Calculated properties

Calculations on RbBiCl14 [P1] with r²SCAN+rVV10 yield a formation energy per atom of -0.70 eV per atom. Calculations on α-GeTe with r²SCAN+rVV10 yield a formation energy per atom of -0.04 eV per atom. In the lab, GeTe (R3m) shows a formation enthalpy of -33.4 kJ/mol (298 K).